DFT results

According to HISS, SnO2 (P1) has a unit cell volume (12 atoms) of 335.6 Å³.
According to PET-OMAD-S (machine-learned potential), rock-salt AgI has a unit cell volume of 214.5 Å³ and a number of atoms in the cell of 8.